Simulation summary

When YPa4S5 (I4/m) is calculated with r2SCAN meta-GGA, the total magnetic moment is 0.8 μB per formula unit.

When LiCuFe2S4 (Pmn21) is calculated with r2SCAN meta-GGA, the total magnetic moment is 0.00 μB per formula unit.

When CrFeCo4Al2 (R-3m) is calculated with r²SCAN+rVV10, the total magnetic moment is 8.07 μB per formula unit.

We ran r2SCAN meta-GGA on NbCuBe4 (Cmmm) and found that its total magnetic moment is 0.00 μB per formula unit.

When CaMgPd2 (P4/mmm) is calculated with r2SCAN meta-GGA, the total magnetic moment is 0.00 μB per formula unit.

We ran SCAN on Li2MnSnSe4 (I-4) and found that its total magnetic moment is 0.00 μB per formula unit.

We ran r2SCAN meta-GGA on LiFeP (P4/nmm) and found that its total magnetic moment is 0.00 μB per formula unit.

When PuI3Br (Imma) is calculated with r²SCAN+rVV10, the total magnetic moment is 0.00 μB per formula unit.

When MoIr2 (Cmcm) is calculated with r2SCAN meta-GGA, the total magnetic moment is 0.00 μB per formula unit.

We ran r2SCAN meta-GGA on NiTa2NbN4 (Pnnm) (remark: the magnetic order is undecided) and found that its total magnetic moment is 0.00 μB per formula unit.

When Fe5CoGa2 (P4/mmm) is calculated with r2SCAN meta-GGA, the total magnetic moment is 14.17 μB per formula unit.

When Sc3PtZn2 (P-3m1) is calculated with r2SCAN meta-GGA, the total magnetic moment is 0.00 μB per formula unit.

When MgMnF6 (R-3) is calculated with r²SCAN+U (remark: the magnetic order is undecided), the total magnetic moment is 3.00 μB per formula unit.

When SrPt (Pnma) is calculated with r2SCAN meta-GGA, the total magnetic moment is 0.00 μB per formula unit.

We ran DFT (PBE) on LaBiRu2O6 (R3) (remark: another spin order may be lower) and found that its total magnetic moment is 1.98 μB per formula unit.

We ran r²SCAN+rVV10 on La4Bi2O (I4mm) and found that its total magnetic moment is 1.62 μB per formula unit.